First-principles data

1. Pa$_2$CeLi$_3$Te$_6$ [C2/m]: r2SCAN+rVV10 unit-cell volume (Z = 2) 705.8 Å³, volume per atom 29.41 Å³
2. KTi3Te6 [P-31m]: r2SCAN+rVV10 unit cell volume 334.0 Å³, number of formula units Z 1
3. GeSi6C [P3m1]: optB86b-vdW unit-cell volume 144.8 Å³, number of formula units Z 1
4. Li4PdPt3 [P-6m2]: r2SCAN+rVV10 cell volume 107.6 Å³, number of atoms in the cell 8
5. Sb [P63/mmc]: PBE+D3(BJ) cell volume 51.96 Å³, number of atoms in the cell 2
6. In2GaAlO6 [R3]: PBEsol conventional cell volume (hexagonal axes) 326.7 Å³, number of atoms in the cell 30
7. RhIrZrMg [P$\bar{4}$2m]: MACE-MPA-0 (machine-learned potential) unit cell volume (Z = 4) 264.3 Å³
8. Hg$_2$K [Imma]: PBE (remark: doubtful) conventional cell volume (Z = 4) 413.3 Å³
9. IrCoSc$_2$Si$_2$ [Pmc2$_1$]: r2SCAN volume of the conventional unit cell 183.2 Å³, number of atoms in the cell 12
10. GaZnHfSc [P4mm]: r2SCAN+rVV10 cell volume V (Z = 1) 71.59 Å³, volume per atom 17.90 Å³
11. lutetium(III) oxide [P$\bar{3}$m1]: r2SCAN unit cell volume (5 atoms) 63.62 Å³, volume per atom 12.72 Å³
12. As2O5 [P41212]: HSE06 cell volume (Z = 4) 343.0 Å³, volume per atom 12.25 Å³
13. MgAg$_2$GeS$_4$ [Fmm2]: MACE-MPA-0+D3(BJ) (machine-learned potential) volume of the conventional unit cell (32 atoms) 708.4 Å³, volume per atom 22.14 Å³
14. Pt$_6$V$_2$B [Fm$\bar{3}$m]: SevenNet-l3i5 (machine-learned potential) unit cell volume (Z = 4) 532.1 Å³, volume per atom 14.78 Å³
15. CuIn2S4 [Fd-3m]: PET-MAD-S 1.6 (machine-learned potential) cell volume V 1166 Å³, number of atoms in the cell 56, volume per atom 20.82 Å³
16. FePdSrGe$_2$ [F222]: PBEsol unit-cell volume 370.9 Å³, number of formula units Z 4